tetragonal Sc2RuGe (space group P4/mmm, no. 123) by DFT-r2SCAN → distance to the convex hull 88 meV/atom, E_coh per atom 5.27 eV atom⁻¹, density of states at the Fermi level 0.31 per eV per atom, band-structure Sommerfeld coefficient γ_band 2.88 mJ/(mol K²), volumetric mass density 6.27 g/cc
Y2Ni2Ga (space group Cmmm) by DFT-r2SCAN → distance to the convex hull 25 meV/atom, E_coh per atom 4.61 eV atom⁻¹, density of states at the Fermi level 0.54 per eV per atom, band-structure Sommerfeld coefficient γ_band 6.35 mJ/(mol K²), volumetric mass density 6.40 g/cc
CrB-type manganese monoboride (MnB), +3% biaxial strain in the (001) plane, other dimensions held by PBEsol+DMFT → Sommerfeld coefficient 25.08 mJ/(mol K²) [experimental value: unstrained MnB (Pnma): Sommerfeld coefficient = 5.48 mJ/(mol K²)]
monoclinic CuSeS (space group P2/m, no. 10) by DFT-r2SCAN → distance to the convex hull 56 meV/atom, E_coh per atom 3.26 eV atom⁻¹, density of states at the Fermi level 0.45 per eV per atom, band-structure Sommerfeld coefficient γ_band 3.18 mJ/(mol K²), volumetric mass density 5.34 g/cc
Al-alloyed Ag5Zn8 (Al site fraction 2/16 on the Zn sublattice) by DFT-r2SCAN → volume change vs. the unreacted elements -0.815 %, formation enthalpy -0.0260 eV/atom, decomposition energy (compound minus competing phases) 0.0074 eV/atom
TiCo (space group P4/mmm), on the lattice of TiIr by PBEsol+DMFT → Sommerfeld coefficient 11.288 mJ/(mol K²)
tetragonal V3S2 (space group I4/mmm, no. 139) by PBEsol+DMFT → Sommerfeld coefficient 9.435 mJ/(mol K²)
monoclinic Na2CrPuS4 (space group P2/m, no. 10) by DFT-r2SCAN → distance to the convex hull 79 meV/atom, E_coh per atom 4.11 eV atom⁻¹, density of states at the Fermi level 0.05 per eV per atom, band-structure Sommerfeld coefficient γ_band 0.96 mJ/(mol K²), volumetric mass density 4.69 g/cc, spin-orbit-corrected formation energy per atom -1.518 eV atom⁻¹
hexagonal Ta3Ru2In3 (space group P-62m, no. 189) by PBEsol+DMFT → Sommerfeld coefficient 9.232 mJ/(mol K²)
tetragonal YTi2B2 (space group I4/mmm, no. 139), on the lattice of LaTi2B2 by PBEsol+DMFT → Sommerfeld coefficient 13.545 mJ/(mol K²)
tetragonal InSb2Te (space group P4/mmm, no. 123) by r2SCAN+rVV10 → distance to the convex hull 74 meV/atom, E_coh per atom 2.83 eV atom⁻¹, density of states at the Fermi level 0.48 per eV per atom, band-structure Sommerfeld coefficient γ_band 4.56 mJ/(mol K²), volumetric mass density 6.91 g/cc, spin-orbit-corrected formation energy per atom -0.141 eV atom⁻¹
Y4TaN5 (space group I4) by DFT-r2SCAN → distance to the convex hull 63 meV/atom, E_coh per atom 6.61 eV atom⁻¹, density of states at the Fermi level 0.22 per eV per atom, band-structure Sommerfeld coefficient γ_band 5.3 mJ/(mol K²), volumetric mass density 7.36 g/cc, spin-orbit-corrected formation energy per atom -1.774 eV atom⁻¹
cubic La3AlO (space group Pm-3m, no. 221) by r2SCAN+rVV10, quasi-harmonic to first order, at constant pressure, with the electrons' part, if any → heat capacity at constant pressure at 300 K (r2SCAN) 120.0 J/(mol K)
orthorhombic SrZn4Si2 (space group Cmmm, no. 65) by DFT-r2SCAN → distance to the convex hull 90 meV/atom, E_coh per atom 2.63 eV atom⁻¹, density of states at the Fermi level 0.22 per eV per atom, band-structure Sommerfeld coefficient γ_band 3.64 mJ/(mol K²), volumetric mass density 5.44 g/cc
TaNbFe4 (space group P-3m1) by PBEsol+DMFT → Sommerfeld coefficient 36.582 mJ/(mol K²)
tetragonal RbLiS (space group P4/nmm, no. 129) by PET-OMAD-S (machine-learned potential) → min. optical phonon freq. at Γ (imag. as negative) 74.81 1/cm, average linear CTE at 300 K 29.11 ×10⁻⁶ K⁻¹, linear thermal expansion coefficient perpendicular to the c axis at 300 K 35.11 ×10⁻⁶ K⁻¹, αc at 300 K 17.12 ×10⁻⁶ K⁻¹, Grüneisen parameter at 300 K 1.370, heat capacity at 300 K under constant pressure 71.10 J/(mol K)
orthorhombic Ni8Bi2P (space group Immm, no. 71) by PBEsol+DMFT → Sommerfeld coefficient 28.35 mJ/(mol K²)
hexagonal Ta4GaC2As (space group P-6m2, no. 187) by DFT-r2SCAN → distance to the convex hull 38 meV/atom, E_coh per atom 7.20 eV atom⁻¹, density of states at the Fermi level 0.28 per eV per atom, band-structure Sommerfeld coefficient γ_band 5.28 mJ/(mol K²), volumetric mass density 13.04 g/cc, spin-orbit-corrected formation energy per atom -0.599 eV atom⁻¹
Fe68B32 amorphous alloy by DFT-r2SCAN (remark: a learned potential made the glass) → vibrational entropy S_vib at 300 K 2.59 k_B per atom, zero-point energy per atom 57.8 meV/atom
hexagonal Pd6In2Bi (space group P-62m, no. 189) by DFT-r2SCAN → distance to the convex hull 85 meV/atom, E_coh per atom 3.91 eV atom⁻¹, density of states at the Fermi level 0.36 per eV per atom, band-structure Sommerfeld coefficient γ_band 7.65 mJ/(mol K²), volumetric mass density 11.36 g/cc, spin-orbit-corrected formation energy per atom -0.372 eV atom⁻¹
tetragonal TiMoN2 (space group P4/mmm, no. 123) by PBEsol+DMFT → Sommerfeld coefficient 6.792 mJ/(mol K²)
orthorhombic Pd14AgAl (space group Amm2, no. 38) by DFT-r2SCAN → distance to the convex hull 42 meV/atom, E_coh per atom 4.13 eV atom⁻¹, density of states at the Fermi level 1.10 per eV per atom, band-structure Sommerfeld coefficient γ_band 41.4 mJ/(mol K²), volumetric mass density 11.25 g/cc
Cs2RbCr2Cl7 (space group I4/mmm) by r2SCAN+U+rVV10 → distance to the convex hull 20 meV/atom, density of states at the Fermi level 0.21 per eV per atom, band-structure Sommerfeld coefficient γ_band 6.0 mJ/(mol K²), volumetric mass density 3.51 g/cc
rhombohedral In32Sn7TeS32 (space group R3, no. 146) by a learned potential, harmonic, on a structure that the potential relaxed and DFT didn't → ω_upper/ω_lower of the lowest phonon gap (MLIP, 1 if none) 1.09, EZP (ML potential) 32.6 meV/atom, vibrational entropy at 298 K from a machine-learning potential 2556 J/(mol K)